pyrite-type rhodium diselenide (RhSe2)
functional: PBEsol
lowest optical phonon at the zone centre (negative if imaginary): 60.53 cm⁻¹
mean linear thermal expansion coefficient at 300 K: 7.319 10⁻⁶/K
mean Grüneisen parameter at 300 K: 1.331
heat capacity at constant pressure at 300 K: 72.84 J/(mol K)
entropy at 298.15 K: 100.86 J/(mol K)